DFT results

Sb3TeS2 [P-3m1] by r2SCAN+D4 -> conventional cell volume 335.2 Å³, number of formula units Z 2, volume per atom 27.93 Å³
Ta3NbO10 [Pm] by r2SCAN+D3(BJ) -> unit cell volume (14 atoms) 193.0 Å³
CmOCl [P4/nmm] by r2SCAN meta-GGA -> conventional cell volume 108.5 Å³, number of atoms in the cell 6
Cd3Pb9SeS5Te6 [Cm] by PET-OMAD-S (machine-learned potential) -> conventional cell volume (48 atoms) 1346 Å³
Pb3Au [Pm-3m] by r2SCAN meta-GGA -> unit cell volume 108.6 Å³, number of formula units Z 1
AlPdZrLi [P4/nmm] by rMS-RPBEl -> volume of the conventional unit cell (Z = 2) 131.0 Å³, volume per atom 16.37 Å³
Pt2Mn [P4/mmm] by r2SCAN meta-GGA -> conventional cell volume (6 atoms) 89.04 Å³
CsLuSe2 [R-3m] by r2SCAN meta-GGA -> unit-cell volume (hexagonal axes) 374.9 Å³, number of atoms in the cell 12, volume per atom 31.24 Å³
Al16NiPb7Se16S16 [P2] by HSEsol -> cell volume V 1326 Å³, number of atoms in the cell 56
SnGe3 [R3m] by DFT (PBEsol) -> volume of the unit cell (hexagonal axes, 12 atoms) 309.2 Å³
Ni2BaGe2 [I4/mmm] by r2SCAN meta-GGA -> cell volume V (10 atoms) 203.0 Å³
Dy3O4Br [Cmcm] by r2SCAN meta-GGA -> cell volume V (32 atoms) 550.7 Å³
RuTi2InO5 [Pmma] by r2SCAN+U -> unit cell volume (72 atoms) 962.6 Å³
Ba3Fe4Ru2Ge6 [I4/mmm] by r2SCAN meta-GGA -> volume of the conventional unit cell 645.6 Å³, number of atoms in the cell 30, volume per atom 21.52 Å³
In2CrS4 [Imma] by r2SCAN meta-GGA -> cell volume (28 atoms) 611.1 Å³
NbHfC2 [P4/mmm] by DFT (PBE) -> cell volume (4 atoms) 47.49 Å³
ZrCs3TeI5 [Cmmm] by r2SCAN+rVV10 -> unit cell volume 1886 Å³, number of formula units Z 4, volume per atom 47.16 Å³
Y5P4S [Immm] by DFT (PBEsol) -> conventional cell volume (Z = 2) 434.0 Å³
HfNF [P-1] by DFT (PBE) -> cell volume (Z = 4) 165.0 Å³
Mg2Si3 [Pnnm] by TPSS -> unit cell volume 193.4 Å³, number of atoms in the cell 10
FeMgGe2 [Cmcm] by r2SCAN meta-GGA -> cell volume V 249.4 Å³, number of atoms in the cell 16
Al5Ga3As8 [Cm] by DFT (PBE) -> cell volume V 755.9 Å³, number of atoms in the cell 32
Sr2STe [R-3m] by r2SCAN meta-GGA -> unit cell volume (hexagonal axes) 388.1 Å³, number of atoms in the cell 12
Ba2TiO6Te [R3m] by HSE06 hybrid DFT -> volume of the unit cell (hexagonal axes, Z = 3) 458.1 Å³
InAl4LiS4Se4 [P-42m] by HSE06 hybrid DFT -> unit-cell volume 329.6 Å³, number of atoms in the cell 14
Al2NiMn [P4/mmm] by r2SCAN meta-GGA -> cell volume 50.76 Å³, number of formula units Z 1
Cu2BaSb2Se6 [P-1] by HSE06 hybrid DFT -> conventional cell volume 358.9 Å³, number of formula units Z 1
alpha-GeSe [Pnma] by rev-vdW-DF2 -> unit cell volume 187.9 Å³, number of formula units Z 4
Sn4O [Pm-3m] by MACE-MPA-0 (machine-learned potential) -> conventional cell volume 115.4 Å³, number of atoms in the cell 5
BeSe [P42/mnm] by DFT (PBEsol) -> unit cell volume 141.0 Å³, number of atoms in the cell 8
Al3Au2NiZr3 [P-62m] by r2SCAN meta-GGA -> cell volume (Z = 1) 158.8 Å³
CaCdCu4O6 [Pmm2] by r2SCAN meta-GGA -> volume of the conventional unit cell 143.5 Å³, number of atoms in the cell 12